First-principles data

r²SCAN gives Ti (Fm-3m) a unit cell volume (4 atoms) of 69.44 Å³.

PET-MAD-S 1.6 (machine-learned potential) predicts that PbGe5 (C2/m) has a unit cell volume (24 atoms) of 621.6 Å³.

r²SCAN gives Cu21W11Se4S40 (P1) a unit cell volume (Z = 1) of 1727 Å³.

PET-OMAD-S (machine-learned potential) predicts that anti-CdI2-type Ag2F has a unit cell volume of 43.01 Å³ and a number of formula units Z of 1.

r²SCAN gives V4CoNi3Si4 (Pmm2) a unit cell volume of 160.5 Å³ and a number of atoms in the cell of 12.

DFT-LDA predicts that IrNiSi (F-43m) has a unit cell volume of 161.9 Å³, a number of atoms in the cell of 12 and a volume per atom of 13.49 Å³.

PET-OMat-S (machine-learned potential) predicts that Ti5Cu3Ga2 (P3m1) has a unit cell volume of 155.3 Å³ and a number of atoms in the cell of 10.

r²SCAN gives La2AuRuO6 (Pnnm) a unit cell volume of 303.4 Å³ and a number of formula units Z of 2.

rVV10 gives L12 FeNi3 (Pm-3m) a unit cell volume (Z = 1) of 45.12 Å³.

SOGGA11 predicts that CrVTiN3 (P3m1) (remark: not the ground state) has a unit cell volume of 54.08 Å³ and a number of atoms in the cell of 6.

GGA-PBEsol gives Mg4RhAu (Cmmm) a unit cell volume (12 atoms) of 211.3 Å³.

r²SCAN gives V3CrAl2C2 (P3m1) a unit cell volume (8 atoms) of 93.92 Å³ and a volume per atom of 11.74 Å³.

GFN1-xTB (tight binding) gives Si4Ge2CSn (Pm) a unit cell volume (8 atoms) of 164.6 Å³ and a volume per atom of 20.57 Å³.

r²SCAN predicts that ordered Zr0.75Ti0.25Sb (P3m1) has a unit cell volume (8 atoms) of 193.2 Å³.

r²SCAN predicts that NpF3 (P63/mmc) has a unit cell volume (Z = 2) of 105.9 Å³.

SOGGA11 gives TaWCo3Cu (R3m) a unit cell volume (hexagonal axes) of 234.9 Å³ and a number of atoms in the cell of 18.

r2SCAN+rVV10 predicts that Sr2Pb3In6Te5 (P4/mmm) has a unit cell volume of 516.5 Å³, a number of atoms in the cell of 16 and a volume per atom of 32.28 Å³.

r2SCAN+rVV10 gives Ba5In4Te4Se7 (Imm2) a unit cell volume of 1360 Å³, a number of formula units Z of 2 and a volume per atom of 33.99 Å³.

GGA-PBEsol gives KNaPuCl6 (Cm) a unit cell volume (Z = 2) of 520.3 Å³.

r²SCAN predicts that BeAs2O6 (P42/mnm) has a unit cell volume of 153.2 Å³ and a number of atoms in the cell of 18.

PBE+U predicts that GdPt2P2 (P4/nmm) has a unit cell volume of 175.3 Å³ and a number of atoms in the cell of 10.

MACE-MPA-0+D3(BJ) (machine-learned potential) predicts that TeSe3O12 (P-1) has a unit cell volume (Z = 1) of 173.7 Å³.

r²SCAN gives BeZn4Se3Te2 (Imm2) a unit cell volume (20 atoms) of 476.6 Å³.

r2SCAN+rVV10 gives Sc4Pd3In (R-3m) a unit cell volume (hexagonal axes, 24 atoms) of 450.2 Å³ and a volume per atom of 18.76 Å³.